{"formula": "HfAu5", "sg": "Cmmm", "xc": "r2SCAN", "resistivity–mean free path product along the worst axis [×10⁻¹⁶ Ω m²]": 18.3}
{"formula": "Ti6IrZn5", "sg": "Cmmm, #65", "xc": "r2SCAN", "resistivity–mean free path product along the worst axis [×10⁻¹⁶ Ω m²]": 29.2}
{"formula": "Ba2Ir2In3", "sg": "C2/m, #12", "xc": "r2SCAN", "resistivity–mean free path product along the worst axis [×10⁻¹⁶ Ω m²]": 45.1}
{"formula": "Mn3Cr3S8", "sg": "R-3m, #166", "xc": "r2SCAN", "resistivity–mean free path product along the worst axis [×10⁻¹⁶ Ω m²]": 87.0, "spin polarization of the current [%]": 100}